Computed values

At the r²SCAN level, Sc3ZrMn8 in P1 shows a states at the Fermi level of 0.81 per eV per atom.